crystal  symmetry  system  method  remark  result
In2S (indium(I) sulfide)  Cmcm  -  PET-MAD-S 1.6 (machine-learned potential)  -  volume per atom 24.8 A^3/atom
Cu2AgZn2  P4/mbm  -  DFT (r2SCAN)  -  mean atoms-in-molecules (AIM) basin volume for Cu 12.9 Å³; mean atoms-in-molecules (AIM) basin volume for Ag 17.4 Å³; mean atoms-in-molecules (AIM) basin volume for Zn 12.6 Å³
Mo2O2(PO4)(P2O7)  P-1  -  r²SCAN+U  -  convex hull distance ΔE_hull 10 meV/atom; density ρ 2.95 g/cm^3
LaZrAs  P4/nmm  (100)-oriented surface, slab thickness = 10.4 Å  LDA (VWN)  doubtful: it includes the strain energy of another functional's geometry  surface energy 1.49 J m-2